| Compound | Symmetry | Theory | Result |
|---|---|---|---|
| CoO₃Ti | R3̄, No. 148 | r²SCAN | cell volume (hexagonal axes, Z = 6) 305.7 Å³ |
| CTaTi₂ | P6₃/mmc, No. 194 | GGA-PBEsol | cell volume 111.4 Å³; number of atoms in the cell 8 |
| MgZnO2 | P4mm | GGA-PBEsol | cell volume (12 atoms) 114.7 Å³ |
| huanzalaite (MgO₄W) | - | PET-MAD-S 1.6 (machine-learned potential) | cell volume 130.8 Å³; number of atoms in the cell 12 |
| MgSnTe₂ | R3̄m, No. 166 | r²SCAN | cell volume (hexagonal axes, Z = 6) 707.6 Å³ |
| In₄STe₅ | Cm, No. 8 | r²SCAN | cell volume 720.0 Å³; number of formula units Z 2 |
| AlNb₄Ta₂ | C2/m, No. 12 | PET-OMat-S (machine-learned potential) | cell volume 252.5 Å³; number of formula units Z 2 |
| CmOI | P4/nmm, No. 129 | r²SCAN+rVV10 | cell volume (6 atoms) 147.7 Å³ |
| Na3PtH5 | Imm2 | r²SCAN | cell volume 252.7 Å³; number of formula units Z 2 |
| SrZn₃ | C2/m, No. 12 | PET-OMAD-S (machine-learned potential) | cell volume (24 atoms) 470.2 Å³ |
| FeNiPt₂ | P4/mmm, No. 123 | EAM (force field) | cell volume (Z = 1) 50.90 Å³ |
| BaHfSbBi | R3m | PET-MAD-S 1.6 (machine-learned potential) | cell volume (hexagonal axes) 399.4 Å³; number of formula units Z 3 |
| rock-salt SeSr | Fm3̄m, No. 225 | r²SCAN+rVV10 | cell volume 243.3 Å³; number of atoms in the cell 8 |
| MoSSe | P3̄m1, No. 164 | PBE+D3(BJ) | cell volume (Z = 2) 110.9 Å³; volume per atom 18.48 Å³ |
| KAuCl4 | I4/mcm | LDA | cell volume (Z = 4) 619.4 Å³ |
| cubic perovskite AlBiO₃ | Pm3̄m, No. 221 | LAK | cell volume 54.09 Å³; number of formula units Z 1; volume per atom 10.82 Å³ |
| Sb₄Se₃ | R3̄m, No. 166 | r²SCAN+rVV10 | cell volume (hexagonal axes, Z = 6) 1195 Å³; volume per atom 28.45 Å³ |
| Ti3S4Te2 | P-3m1 | LDA | cell volume (Z = 1) 179.8 Å³ |
| Mg₂Si | Fm3̄m, No. 225 | HSE | cell volume 253.9 Å³; number of formula units Z 4 |
| In₅Si | P2/m, No. 10 | r²SCAN | cell volume 149.0 Å³; number of atoms in the cell 6 |
| CeO₆Sr₂Ta | C2/m, No. 12 | r²SCAN+U | cell volume (Z = 2) 299.6 Å³ |
| Ca₂Ir₂Si | Immm, No. 71 | r²SCAN | cell volume (10 atoms) 198.1 Å³ |
| CuIn | P3m1 | GGA-PBE | cell volume (Z = 2) 76.34 Å³ |
| AlCl₆Rb | P1, No. 1 | r²SCAN | cell volume (Z = 1) 268.0 Å³; volume per atom 33.50 Å³ |